rVV10 gives a sheet of Mo2SSe2Te (C2/m) (1 layer) a cleaving energy of 0.4 J m⁻².
r2SCAN+rVV10 predicts that Fm-3m Au(111) on Pbcm PbO(100) (remark: this method failed a lab check: work of separation) has a work of separation (WoS) of 0.748 J m⁻².
r2SCAN+SOC predicts that CsH4N2O2P (P43212) has a magnitude of the valence-band spin splitting of 0.00 meV and a SOC-induced conduction-band spin splitting of 0.00 meV.
PET-OMat-S (machine-learned potential) gives CdCoFe (P63/mmc) (remark: without LO-TO splitting) a highest-frequency Γ mode without LO–TO splitting of 242 1/cm.